{"formula": "MnAlAs2", "sg": "I-42d", "xc": "r2SCAN meta-GGA", "magnetic moment per atom [μB/atom]": 1.00}
{"formula": "rock-salt HfC", "sg": "Fm-3m", "xc": "optB88-vdW", "average DOS within approximately ±0.2 eV of the Fermi level [states/eV per atom]": 0.131}